DFT results

compound, space group, theory, result
potassium scandium iodide (KSc₂I₆), "P3̄1m, No. 162", GGA-PBEsol, conventional cell volume 368.0 Å³; number of atoms in the cell 9; volume per atom 40.89 Å³
ZnCoCr4S8, F-43m, r²SCAN, conventional cell volume (Z = 4) 985.6 Å³
silver gold sulfide (AgAuS), "Fddd, No. 70", GGA-PBEsol, unit-cell volume 967.1 Å³; number of formula units Z 16
Na₂AuBi intermetallic, "Cmcm, No. 63", r²SCAN, unit cell volume 427.8 Å³; number of formula units Z 4